Calculated properties

| crystal | space group | functional | result |
|---|---|---|---|
| La5YF18 | Cm | r²SCAN | unit cell volume (Z = 2) 639.8 Å³ |
| CsCo2Se2 | I4/mmm | GGA-PBEsol | cell volume V 208.9 Å³; number of atoms in the cell 10; volume per atom 20.89 Å³ |
| rhombohedral LiNbO3 | R3c | LDA | unit cell volume (hexagonal axes, Z = 6) 305.0 Å³ |
| Ba2Pt2SnSbGe4 | Amm2 | GGA-PBEsol | cell volume (20 atoms) 459.4 Å³ |
| Hf2TiN3 | P63/mmc | r²SCAN | cell volume V (Z = 2) 132.8 Å³ |
| PtHg4 | Im-3m | PET-OMat-S (machine-learned potential) | unit cell volume 259.0 Å³; number of atoms in the cell 10 |
| Ga4Se4TeS | C2/m | rev-vdW-DF2 | volume of the conventional unit cell 451.5 Å³; number of atoms in the cell 20 |
| SiBr4 | I-42m | PET-OMAD-S+D3(BJ) (machine-learned potential) | unit cell volume (Z = 2) 306.7 Å³ |
| RbTlS | I-4m2 | GGA-PBE | unit cell volume 1020 Å³; number of atoms in the cell 24; volume per atom 42.50 Å³ |
| BaNb2O6 | P-31m | r²SCAN | volume of the conventional unit cell 140.5 Å³; number of formula units Z 1 |
| TaNb2N3 | Immm | PET-MAD-S 1.6 (machine-learned potential) | volume of the conventional unit cell 130.3 Å³; number of atoms in the cell 12 |
| Cr2UO6 | P-31m | r²SCAN | cell volume V (9 atoms) 99.81 Å³ |